At the r2SCAN shifted to the HSE06 gap level, triclinic Na2AgZnF8 (No. 2) shows a computed blueshift of the absorption onset from the bandgap of 0.03 eV, a threshold energy for direct absorption of 10 per micrometer of 2.42 eV, an α_direct at λ = 589 nm of 0.00 per μm and an ideal solar conversion efficiency of a 0.5 micron thick PV cell without phonon-assisted absorption of 14.5 %.

According to HSE06, hexagonal Ba3Ir2NbO9 (No. 194) has a computed E_gap of 1.08 eV.